Calculated properties

At the r2SCAN level, LiHfIrSi [F-43m] shows an average volume per atom of 14.5 Å³ per atom. At the PET-MAD-S 1.6 (machine-learned potential) level, Cs4TlF5 [I4] shows an average volume per atom of 26.0 Å³ per atom. At the PET-OMat-S (machine-learned potential) level, Nb7Ge [I4/mmm] (-1.5% axial strain in the [110] direction) shows an average volume per atom of 18.0 Å³ per atom. At the r2SCAN+U level, Cu2NiTeO6 [Ibca] shows an average volume per atom of 10.9 Å³ per atom. At the LDA+SOC level, CsKCa2As2 [P4mm] shows an average volume per atom of 32.6 Å³ per atom. At the r2SCAN+U level, BaSrCoO4 [P21/m] shows an average volume per atom of 16.8 Å³ per atom. According to r2SCAN, Sc2HfNi [Cmcm] has an average volume per atom of 20.0 Å³ per atom. According to r2SCAN+rVV10, RbKAs2S4 [C2] has an average volume per atom of 29.1 Å³ per atom.